First-principles data

Q: What does r²SCAN give for Na2BrO6Cl (space group P2_1)?
A: The distance to the convex hull is 127 meV per atom, the cohesive energy of the solid is 2.85 eV/atom and the density is 2.95 g cm⁻³.

Task: estimate the r²SCAN result for CaSiB2O6 (space group R-3).
Answer: distance to the convex hull 68 meV per atom, cohesive energy of the solid 6.52 eV/atom and density 3.27 g cm⁻³